Calculated properties

M-type LuO₄Ta, -0.5% uniaxial strain along [001]
functional: r²SCAN
unit cell dimension a: 6.907 angstrom
b lattice parameter: 10.85 angstrom
c-axis lattice parameter: 5.000 angstrom
density ρ: 9.840 g/cm3
average nearest-neighbor distance: 1.952 angstrom
d_min(Ta–first shell): 1.861 angstrom
experiment: unstrained LuO4Ta (phase not stated): density 9.75 g/cm³

Cu₃F₈Sn (101) surface [C222], top layer F (out of CuF₂), then CuF (out of CuF₂) and CuSnF₄
functional: r²SCAN
electron work function: 5.91 eV

C₂H₂N₁₀Rb₂ [P2₁/c]
functional: r²SCAN+rVV10
hole effective mass mh* at 2° to the [101] axis: 7.4 m0
hole effective mass mh* at 8° to the [101̄] axis: 32 m0
hole effective mass along b: 44 m0

CsCuS₂TeZr [Cmcm]
functional: r²SCAN+rVV10
ħω_p: 0.32 eV
RMS Fermi velocity: 1.97 ×10⁵ m/s
lowest plasma frequency ωp: 0.05 eV
largest principal plasma frequency: 0.48 eV
ρ0λ along the best axis: 508 ×10⁻¹⁶ Ω m²

Y2RuPd [Fm-3m]
functional: r²SCAN
volume-normalized absorption cross section of a small nanosphere in water (400–700 nm): 23 μm²/μm³
volume-normalized absorption cross section of a small nanosphere in water (700–1350 nm): 5.1 μm²/μm³

GeLiNiSc [F4̄3m]
functional: r²SCAN
energy above the convex hull: 5 meV/atom
cohesive energy: 4.18 eV atom⁻¹
density ρ: 5.60 g/cm3

Pm3̄m ScPd₃ (100)/I4/mmm Na₃PaF₈ (001)
functional: r²SCAN+rVV10 with HSE06 band edges
remark: this method failed a lab check: a barrier's change between two metals on one substrate
n-type barrier height: 0.196 eV
p-type barrier height: 6.11 eV

ordered Fe₃Sn₀.₅Ge₀.₅ [P4/mmm]
functional: r²SCAN
lowest zone-center optical phonon frequency (negative if imaginary): 123.3 cm⁻¹